With r2SCAN meta-GGA, we obtain for Au2 La2 Si1 Sn1 in P3m1, no. 156 a shear modulus of 35.9 GPa, a Young's modulus of 93.7 GPa, a Poisson ratio of 0.30, a density of 9.00 g/cm³, a hydrostatic bulk modulus of 73.0 GPa and a universal anisotropy index of 0.75. With r2SCAN meta-GGA, we obtain for Sb3 Zr2 in R3̄, no. 148 a shear modulus of 16 GPa and a Young's modulus of 42 GPa. With r2SCAN meta-GGA, we obtain for C6 Cs2 N6 Ru1 Zn1 in Fm3̄m, no. 225 a shear modulus of 10.1 GPa, a Young's modulus of 28.8 GPa, a Poisson ratio of 0.42, a density of 3.28 g/cm³, a hydrostatic bulk modulus of 61.6 GPa and a universal anisotropy index of 7.1. Calculations on manganese thiogallate (MnGa₂S₄) in Pna2₁, no. 33 with r2SCAN meta-GGA yield a shear modulus of 24 GPa and a Young's modulus of 61 GPa. Calculations on Li2 S4 Si1 Zn1 in I4̄, no. 82 with r2SCAN meta-GGA yield a shear modulus of 24 GPa and a Young's modulus of 61 GPa. Calculations on potassium trithiostannate (K₂SnS₃) in P1̄, no. 2 with r2SCAN+rVV10 yield a shear modulus of 9.4 GPa, a Young's modulus of 24.4 GPa, a Poisson ratio of 0.29, a density of 2.78 g/cm³, a hydrostatic bulk modulus of 19.0 GPa and a universal anisotropy index of 1.4. With r2SCAN+rVV10, we obtain for TiNb2C3 in P-3m1 a shear modulus of 214 GPa and a Young's modulus of 519 GPa. Calculations on BaPtSb in I41md with r2SCAN+rVV10 yield a shear modulus of 29.3 GPa, a Young's modulus of 77.3 GPa, a Poisson ratio of 0.32, a density of 8.77 g/cm³, a hydrostatic bulk modulus of 69.8 GPa and a universal anisotropy index of 0.10. Calculations on TiTa4Nb3 in Pmmm with r2SCAN meta-GGA yield a shear modulus of 46.1 GPa, a Young's modulus of 127 GPa, a Poisson ratio of 0.38, a density of 12.2 g/cm³, a hydrostatic bulk modulus of 176 GPa and a universal anisotropy index of 0.02. With r2SCAN meta-GGA, we obtain for Mo1 Ru8 in I4/mmm, no. 139 a shear modulus of 174 GPa and a Young's modulus of 444 GPa. With r2SCAN meta-GGA, we obtain for La5RuTl2 in Pbam a shear modulus of 15 GPa and a Young's modulus of 40 GPa. Calculations on alpha-cristobalite beryllium fluoride in P4₁2₁2, no. 92 with r2SCAN meta-GGA yield a shear modulus of 23.3 GPa, a Young's modulus of 38.0 GPa, a Poisson ratio of -0.18, a density of 2.23 g/cm³, a hydrostatic bulk modulus of 8.7 GPa and a universal anisotropy index of 1.2. In the lab, BeF2 (amorphous) shows a Poisson's ratio of 0.147 (298 K) and a bulk modulus of 19 GPa (adiabatic). In the lab, BeF2 (amorphous, glass) shows a density of 1.982 g/cm³.